| formula | space group | system | method | result |
|---|---|---|---|---|
| NaNpS3Tl | P21/m | - | r2SCAN+rVV10 | computed least direct gap 0.87 eV; computed band gap with spin-orbit coupling 0.74 eV |
| forsterite (Mg2O4Si) | - | inner-shell 2p3/2 electrons of Si atoms | DFT-HSE06 | binding energy from the valence band top 98.35 eV |
| Tl4H4Te2O10·10H2O | P-1 | - | r2SCAN+rVV10 | energy above hull 5 meV/atom; cohesive energy 3.61 eV/atom; density 4.63 g/cm³; formation energy with spin-orbit coupling -1.039 eV/atom |
| Se3Y2 | C2/c | - | r2SCAN+rVV10 | volume 28.5 Å³/atom |
| Hf2CS MAX phase | P63/mmc | - | r2SCAN+rVV10 | shear modulus 136 GPa; Young's modulus 328 GPa |
| Sc2SnC | P63/mmc | - | DFT-r2SCAN | states at the Fermi level per eV per atom of its element (Sc 3d) 0.62; states at the Fermi level per eV per atom of its element (Sn 5s) 0.028; states at the Fermi level per eV per atom of its element (Sn 5p) 0.29; states at the Fermi level per eV per atom of its element (C 2p) 0.015 |
| Co2PSi | P21/c | - | DFT-r2SCAN | plasma frequency 2.69 eV; rms Fermi velocity 4.32 ×10⁵ m/s; resistivity times mean free path 31.0 ×10⁻¹⁶ Ω m²; lowest plasma frequency 1.97 eV; highest plasma frequency 3.54 eV; resistivity times mean free path along best axis 19.4 ×10⁻¹⁶ Ω m² |
| CdK2O6Se2 | R-3m | hydrogen interstitial defect (H_i) | DFT-HSE06 | transition level above valence band (+1/-1) 3.46 eV; transition level below conduction band (+1/-1) 2.01 eV |
| YWO4Br | P-1 | - | r2SCAN shifted to the HSE06 gap | onset of direct absorption at 1 per μm 4.63 eV; computed onset above band gap 0.87 eV; onset of direct absorption at 10 per μm 5.22 eV; direct absorption at 589 nm 0.00 per μm; efficiency of an ideal solar cell 0.5 μm thick by direct absorption 0.0 % |
| As4AuIn3 | I-42m | - | DFT-r2SCAN | density of states within about 0.2 eV of the Fermi level 0.508 states/eV per atom |
| AlCl6In2Rb | R3 | - | DFT-HSE06 | computed band gap 4.39 eV |
| CrLi3Mn2O6 | C2/m | - | r2SCAN+U | distance to the next valence band of its spin 0.06 eV |